Calculated properties

We ran DFT-r2SCAN on HfMn₂S₄ (P4₁22, No. 91) and found that its electric field gradient Vzz at Hf is 1.39 ×10²¹ V/m², its asymmetry parameter η of the Hf EFG tensor is 0.75, its unsigned quadrupole coupling constant (QCC) of Hf is 113 MHz and its frequency of the uppermost Hf NQR line is 22.8 MHz.

We ran r2SCAN+rVV10 on C₁₄H₁₃BrO₃ (P1̄, No. 2) and found that its electric field gradient Vzz at Br is 80.1 ×10²¹ V/m², its asymmetry parameter η of the Br EFG tensor is 0.16, its unsigned quadrupole coupling constant (QCC) of Br is 598 MHz and its frequency of the uppermost Br NQR line is 300 MHz.

When Pt₃PdBa₂ (R3̄m, No. 166) is calculated with DFT-r2SCAN, the electric field gradient Vzz at Ba is -1.65 ×10²¹ V/m², the asymmetry parameter η of the Ba EFG tensor is 0.00, the unsigned quadrupole coupling constant (QCC) of Ba is 9.44 MHz, the frequency of the uppermost Ba NQR line is 4.72 MHz, the electric field gradient Vzz at Pd is -13.8 ×10²¹ V/m² and the asymmetry parameter η of the Pd EFG tensor is 0.00.

We ran r2SCAN+rVV10 on BiSrBaF₂ (I4mm, No. 107) and found that its electric field gradient Vzz at Ba is -5.59 ×10²¹ V/m², its asymmetry parameter η of the Ba EFG tensor is 0.00, its unsigned quadrupole coupling constant (QCC) of Ba is 31.9 MHz, its frequency of the uppermost Ba NQR line is 15.9 MHz, its electric field gradient Vzz at Sr is 1.01 ×10²¹ V/m² and its asymmetry parameter η of the Sr EFG tensor is 0.00.

When Fr₂IF (P4/nmm, No. 129) is calculated with r2SCAN+rVV10, the electric field gradient Vzz at I is -2.05 ×10²¹ V/m², the asymmetry parameter η of the I EFG tensor is 0.00, the unsigned quadrupole coupling constant (QCC) of I is 34.2 MHz, the frequency of the uppermost I NQR line is 10.3 MHz, the electric field gradient Vzz at F is -0.29 ×10²¹ V/m² and the asymmetry parameter η of the F EFG tensor is 0.00.

When CuP₄S₃Br (Cmce, No. 64) is calculated with r2SCAN+rVV10, the electric field gradient Vzz at Cu is -1.19 ×10²¹ V/m², the asymmetry parameter η of the Cu EFG tensor is 0.82, the unsigned quadrupole coupling constant (QCC) of Cu is 6.34 MHz, the frequency of the uppermost Cu NQR line is 3.50 MHz, the electric field gradient Vzz at Br is 18.4 ×10²¹ V/m² and the asymmetry parameter η of the Br EFG tensor is 0.80.

When Sc₅PS₅ (C2/m, No. 12) is calculated with DFT-r2SCAN, the electric field gradient Vzz at P is -0.64 ×10²¹ V/m² and the asymmetry parameter η of the P EFG tensor is 0.92.

When GaCaBaGeN (P2₁/m, No. 11) is calculated with DFT-r2SCAN, the electric field gradient Vzz at Ge is -4.12 ×10²¹ V/m², the asymmetry parameter η of the Ge EFG tensor is 0.23, the unsigned quadrupole coupling constant (QCC) of Ge is 19.5 MHz, the frequency of the uppermost Ge NQR line is 3.24 MHz, the electric field gradient Vzz at N is 2.18 ×10²¹ V/m² and the asymmetry parameter η of the N EFG tensor is 0.73.

We ran r2SCAN+rVV10 on LaPTe (Pnma, No. 62) and found that its electric field gradient Vzz at La is -2.70 ×10²¹ V/m², its asymmetry parameter η of the La EFG tensor is 0.00, its unsigned quadrupole coupling constant (QCC) of La is 13.5 MHz, its frequency of the uppermost La NQR line is 2.89 MHz, its electric field gradient Vzz at P is -12.9 ×10²¹ V/m² and its asymmetry parameter η of the P EFG tensor is 0.56.

We ran DFT-r2SCAN on InPd₃Zr₂ (P3̄m1, No. 164) and found that its electric field gradient Vzz at In is -0.33 ×10²¹ V/m², its asymmetry parameter η of the In EFG tensor is 0.00, its unsigned quadrupole coupling constant (QCC) of In is 6.07 MHz and its frequency of the uppermost In NQR line is 1.01 MHz.

When VNb₃TlCl₁₁ (Pnma, No. 62) is calculated with r2SCAN+U, the electric field gradient Vzz at Tl is 2.82 ×10²¹ V/m², the asymmetry parameter η of the Tl EFG tensor is 0.40, the electric field gradient Vzz at V is 0.57 ×10²¹ V/m², the asymmetry parameter η of the V EFG tensor is 0.32, the unsigned quadrupole coupling constant (QCC) of V is 0.718 MHz and the frequency of the uppermost V NQR line is 0.152 MHz.

When UHg₂Se₂ (C2/m, No. 12) is calculated with r2SCAN+rVV10, the electric field gradient Vzz at Se is 1.18 ×10²¹ V/m² and the asymmetry parameter η of the Se EFG tensor is 0.69.

When NaLiFePO₄F (Pnma, No. 62) is calculated with r2SCAN+U, the electric field gradient Vzz at Na is 0.98 ×10²¹ V/m², the asymmetry parameter η of the Na EFG tensor is 0.63, the unsigned quadrupole coupling constant (QCC) of Na is 2.48 MHz and the frequency of the uppermost Na NQR line is 1.32 MHz.

When RuNi₂Cr (Pmmn, No. 59) is calculated with DFT-r2SCAN, the electric field gradient Vzz at Cr is -0.36 ×10²¹ V/m², the asymmetry parameter η of the Cr EFG tensor is 0.45, the unsigned quadrupole coupling constant (QCC) of Cr is 1.32 MHz, the frequency of the uppermost Cr NQR line is 0.681 MHz, the electric field gradient Vzz at Ni is 1.13 ×10²¹ V/m² and the asymmetry parameter η of the Ni EFG tensor is 0.29.

We ran DFT-r2SCAN on Mo2CrB2 (P4/mbm) and found that its electric field gradient Vzz at Mo is -0.88 ×10²¹ V/m², its asymmetry parameter η of the Mo EFG tensor is 0.63, its unsigned quadrupole coupling constant (QCC) of Mo is 0.471 MHz, its frequency of the uppermost Mo NQR line is 0.132 MHz, its electric field gradient Vzz at Cr is 3.64 ×10²¹ V/m² and its asymmetry parameter η of the Cr EFG tensor is 0.06.

When Sn₂Sc₂BaO (P4/mmm, No. 123) is calculated with DFT-r2SCAN, the electric field gradient Vzz at Ba is 1.32 ×10²¹ V/m², the asymmetry parameter η of the Ba EFG tensor is 0.00, the unsigned quadrupole coupling constant (QCC) of Ba is 7.51 MHz, the frequency of the uppermost Ba NQR line is 3.75 MHz, the electric field gradient Vzz at Sc is -1.20 ×10²¹ V/m² and the asymmetry parameter η of the Sc EFG tensor is 0.93.

When Zn₄PdHf₅ (P4/mmm, No. 123) is calculated with DFT-r2SCAN, the electric field gradient Vzz at Pd is -6.19 ×10²¹ V/m², the asymmetry parameter η of the Pd EFG tensor is 0.00, the unsigned quadrupole coupling constant (QCC) of Pd is 98.7 MHz and the frequency of the uppermost Pd NQR line is 29.6 MHz.

When SrMg5Zn3 (Cmcm) is calculated with DFT-r2SCAN, the electric field gradient Vzz at Sr is 1.85 ×10²¹ V/m², the asymmetry parameter η of the Sr EFG tensor is 0.01, the unsigned quadrupole coupling constant (QCC) of Sr is 13.6 MHz and the frequency of the uppermost Sr NQR line is 2.27 MHz.

When ScK₂CsI₆ (R3, No. 146) is calculated with r2SCAN+rVV10, the electric field gradient Vzz at Cs is 3.00 ×10²¹ V/m², the asymmetry parameter η of the Cs EFG tensor is 0.00, the unsigned quadrupole coupling constant (QCC) of Cs is 0.249 MHz, the frequency of the uppermost Cs NQR line is 0.053 MHz, the electric field gradient Vzz at Sc is -0.189 ×10²¹ V/m² and the asymmetry parameter η of the Sc EFG tensor is 0.00.

We ran DFT-r2SCAN on Y2In2AlSn3 (Pmmm) and found that its electric field gradient Vzz at Al is 2.10 ×10²¹ V/m², its asymmetry parameter η of the Al EFG tensor is 0.60, its unsigned quadrupole coupling constant (QCC) of Al is 7.44 MHz and its frequency of the uppermost Al NQR line is 2.11 MHz.

We ran DFT-r2SCAN on CoCaN (P4/mmm, No. 123) and found that its electric field gradient Vzz at Ca is 5.26 ×10²¹ V/m², its asymmetry parameter η of the Ca EFG tensor is 0.00, its unsigned quadrupole coupling constant (QCC) of Ca is 5.19 MHz, its frequency of the uppermost Ca NQR line is 1.11 MHz, its electric field gradient Vzz at Co is 0.59 ×10²¹ V/m² and its asymmetry parameter η of the Co EFG tensor is 0.00.

When Y₂O₄ (C2/m, No. 12) is calculated with DFT-r2SCAN, the electric field gradient Vzz at Y is 1.68 ×10²¹ V/m² and the asymmetry parameter η of the Y EFG tensor is 0.30.

When NpNa₂Cl₅ (Cmcm, No. 63) is calculated with r2SCAN+U, the electric field gradient Vzz at Na is 0.179 ×10²¹ V/m², the asymmetry parameter η of the Na EFG tensor is 0.19, the unsigned quadrupole coupling constant (QCC) of Na is 0.449 MHz and the frequency of the uppermost Na NQR line is 0.226 MHz.

When CaNb2F12 (C2) is calculated with r2SCAN+rVV10, the electric field gradient Vzz at Ca is -1.60 ×10²¹ V/m², the asymmetry parameter η of the Ca EFG tensor is 0.12, the unsigned quadrupole coupling constant (QCC) of Ca is 1.58 MHz, the frequency of the uppermost Ca NQR line is 0.337 MHz, the electric field gradient Vzz at Nb is 2.94 ×10²¹ V/m² and the asymmetry parameter η of the Nb EFG tensor is 0.25.